- Au₅In₂Ge₂ [C2/m]: DFT (r2SCAN) V/N 21.3 Å³/atom